SnSeS [C2/m, #12] | r2SCAN+rVV10 | monolayer E_vac − E_VBM: 6.49 eV | χ (monolayer): 5.20 eV | out-of-plane distance between a layer's outermost nuclei: 3.20 Å | monolayer strain on release from the crystal: -0.2 % | d_interlayer (bulk): 6.20 Å | closest interlayer contact distance: 3.77 Å